According to LDA, AlMoO4 in #12 has a volume of the unit cell (24 atoms) of 230.2 Å³ and a volume per atom of 9.590 Å³.
At the MACE-MPA-0 (machine-learned potential) level, Ir2SbAsTe2 in #4 shows a unit-cell volume (Z = 2) of 258.8 Å³.
At the r²SCAN+U level, CsNi2F8 in P2/m shows a unit cell volume (Z = 1) of 178.3 Å³.
According to r²SCAN+rVV10, HgMn2Te2 in #139 has a cell volume (10 atoms) of 291.6 Å³ and a volume per atom of 29.16 Å³.
At the r²SCAN level, KLiBe2P2 in C2/m shows a volume of the unit cell (12 atoms) of 206.4 Å³.
According to vdW-DF2, HgSnS2 in #123 has a volume of the conventional unit cell (Z = 1) of 103.4 Å³.
At the PET-MAD-S 1.6 (machine-learned potential) level, In3Al2As5 in #12 shows a unit cell volume (20 atoms) of 420.2 Å³ and a volume per atom of 21.01 Å³.
According to r²SCAN, ErScO2Se in P21/m has a volume of the unit cell of 167.8 Å³ and a number of atoms in the cell of 10.
According to LDA, SrSO2 in Aea2 has a volume of the conventional unit cell of 245.7 Å³ and a number of atoms in the cell of 16.
According to HSEsol, AuCu3 in P63/mmc has a volume of the conventional unit cell (8 atoms) of 103.3 Å³.
At the MACE-MPA-0 (machine-learned potential) level, Ag2O3 in #43 shows a unit cell volume (Z = 8) of 536.6 Å³ and a volume per atom of 13.42 Å³.
At the LDA level, WC-type CrC in #187 shows a unit-cell volume (Z = 1) of 15.80 Å³.
At the GGA-PBEsol level, Cs2KI3 in #164 shows a cell volume of 308.1 Å³ and a number of atoms in the cell of 6.
According to GGA-PBEsol, Cs2PtTeO6 in #164 has a cell volume of 192.0 Å³, a number of formula units Z of 1 and a volume per atom of 19.20 Å³.
According to HSE, CoB in #194 has a unit cell volume of 31.35 Å³, a number of formula units Z of 2 and a volume per atom of 7.838 Å³.
At the r²SCAN level, Sr2ZrHfO6 in #225 shows a cell volume V of 564.7 Å³ and a number of atoms in the cell of 40.
At the PET-OMat-S (machine-learned potential) level, Ta2NbRu2Cu in #99 (remark: doubtful: it relaxed to a cell whose proportions differ from the given one's by over 8%) shows a cell volume V (Z = 1) of 94.49 Å³.
At the r²SCAN+D3(BJ)-ATM level, Hg4SeTe3 in I-42m shows a unit cell volume of 535.4 Å³, a number of atoms in the cell of 16 and a volume per atom of 33.46 Å³.
At the optB86b-vdW level, Li2In2SiS6 in #9 shows a conventional cell volume of 961.4 Å³ and a number of formula units Z of 4.
According to PET-OMat-S (machine-learned potential), Mg2Mn2S3Se in R3m (remark: not the ground state) has a unit cell volume (hexagonal axes) of 563.4 Å³, a number of formula units Z of 3 and a volume per atom of 23.48 Å³.
At the SG4 level, CdHgZn3S5 in R3m shows a volume of the conventional unit cell (hexagonal axes) of 643.4 Å³, a number of formula units Z of 3 and a volume per atom of 21.45 Å³.
At the LDA level, Zr3TiO8 in #121 shows a unit-cell volume of 255.9 Å³ and a number of atoms in the cell of 24.
At the MS1 level, BaCaHf2O6 in #225 shows a volume of the conventional unit cell of 561.7 Å³, a number of atoms in the cell of 40 and a volume per atom of 14.04 Å³.
At the PET-MAD-S 1.6 (machine-learned potential) level, BaRuO3 in #186 shows a unit cell volume (10 atoms) of 146.5 Å³.